Simulation summary

ZnNbHfC (space group No. 164) by r2SCAN+SOC → cell volume 123.1 Å³, number of atoms in the cell 8
Sn$_{2}$HgEuP$_{2}$ (space group No. 164) by r2SCAN+rVV10 → cell volume 153.3 Å³, number of formula units Z 1
DyMo2Fe10 (space group Immm) by r2SCAN → cell volume 353.9 Å³, number of atoms in the cell 26
PbAlO$_{3}$ (space group No. 162) by HSE06 → cell volume (Z = 2) 147.1 Å³
ordered Sc$_{0.5}$In$_{0.5}$N (space group No. 187) by PBEsol → cell volume (4 atoms) 55.70 Å³
Cu$_{2}$Ni$_{3}$Co (space group No. 31) by PBEsol → cell volume 128.3 Å³, number of formula units Z 2, volume per atom 10.70 Å³
Sn$_{2}$Pb$_{4}$S$_{3}$Se$_{3}$ (space group No. 8) by PBEsol → cell volume 634.7 Å³, number of formula units Z 2
ZnTe (space group No. 181) by MACE-MPA-0 (machine-learned potential) → cell volume (Z = 3) 159.4 Å³
AlIn3Sb2Bi2 (space group Fmm2) by PBE+D3(BJ) → cell volume 888.2 Å³, number of formula units Z 4
Ga$_{3}$AuLa (space group No. 107) by HSE06 → cell volume 206.5 Å³, number of formula units Z 2
ThNa$_{2}$F$_{6}$ (space group No. 189) by HSE06 → cell volume (Z = 1) 119.8 Å³
ScHf$_{3}$As$_{2}$ (space group No. 115) by r2SCAN → cell volume 113.0 Å³, number of formula units Z 1, volume per atom 18.83 Å³